First-principles data

vdW-DF-cx predicts that tetragonal CsO2 (I4/mmm) has a unit cell volume (Z = 2) of 136.7 Å³ and a volume per atom of 22.78 Å³.
r2SCAN+rVV10 gives C18H10Cd2N4O12 (C2/m, no. 12) a unit cell volume of 952.2 Å³ and a number of atoms in the cell of 92.
PBEsol predicts that LiScTe2 (Pmma) has a unit cell volume of 199.6 Å³, a number of formula units Z of 2 and a volume per atom of 24.95 Å³.
PBEsol gives molybdenum monoarsenide (P6_3/mmc, no. 194) a unit cell volume (Z = 2) of 63.22 Å³.
PET-OMat-S (machine-learned potential) gives SrHOF (P63mc) a unit cell volume of 113.7 Å³ and a number of formula units Z of 2.
MACE-MPA-0 (machine-learned potential) predicts that HfTiSi (P4/nmm) has a unit cell volume of 106.9 Å³ and a number of formula units Z of 2.
r2SCAN+rVV10 predicts that In2GaAlP4 (indium gallium aluminum phosphide) (I-4, no. 82) has a unit cell volume of 362.9 Å³ and a number of atoms in the cell of 16.
PBEsol predicts that CsCl-type LuCd (Pm-3m, no. 221) has a unit cell volume of 47.00 Å³ and a number of formula units Z of 1.
HSE06 predicts that MgHgSi2As4 (I-4, no. 82) has a unit cell volume of 378.6 Å³, a number of formula units Z of 2 and a volume per atom of 23.66 Å³.
PBE predicts that Hf3Co4Si4 (Immm) has a unit cell volume of 306.7 Å³ and a number of atoms in the cell of 22.
PBEsol predicts that 2H delafossite silver aluminum oxide has a unit cell volume (8 atoms) of 87.91 Å³ and a volume per atom of 10.99 Å³.
r2SCAN+SOC gives In4AuSb5 (indium gold antimonide) (Imm2, no. 44) a unit cell volume (Z = 2) of 677.3 Å³.
rigid-ion Morse (force field) predicts that MgZn5O6 (magnesium zinc oxide) (P-3m1, no. 164) has a unit cell volume of 109.6 Å³ and a number of atoms in the cell of 12.
r2SCAN predicts that VMnP (vanadium manganese phosphide) (P-62m, no. 189) has a unit cell volume (9 atoms) of 108.5 Å³ and a volume per atom of 12.05 Å³.
MACE-MPA-0 (machine-learned potential) predicts that the Fe-Co-Pt compound FeCoPt2 (Cmmm, no. 65) has a unit cell volume (32 atoms) of 442.0 Å³.
TPSS gives PbSnO3 (P4mm) a unit cell volume of 69.27 Å³ and a number of formula units Z of 1.